{"compound": "Dy₆ReO₁₂", "space_group": "No. 148", "method": "r2SCAN", "remark": "4f moments left out; the magnetic order is undecided", "total magnetic moment per atom [μ_B/atom]": 0.05}
{"compound": "YHfCu₄", "space_group": "No. 123", "method": "r2SCAN", "total magnetic moment per atom [μ_B/atom]": 0.00}
{"compound": "MgFeF6", "space_group": "R-3", "system": "+2.4% biaxial strain in the (0001) plane", "method": "r2SCAN+rVV10", "total magnetic moment per atom [μ_B/atom]": 0.50}
{"compound": "Ba₃CrNb₂O₉", "space_group": "No. 164", "method": "r2SCAN+U", "total magnetic moment per atom [μ_B/atom]": 0.13}
{"compound": "TiMnCoGa", "space_group": "No. 216", "method": "r2SCAN", "total magnetic moment per atom [μ_B/atom]": 1.11}
{"compound": "green phase Y211", "method": "r2SCAN", "total magnetic moment per atom [μ_B/atom]": 0.00}
{"compound": "Ti4AgIn", "space_group": "P4/mmm", "method": "r2SCAN", "remark": "the magnetic order is undecided", "total magnetic moment per atom [μ_B/atom]": 0.01}
{"compound": "Ta₅Ge", "space_group": "No. 165", "method": "r2SCAN", "total magnetic moment per atom [μ_B/atom]": 0.00}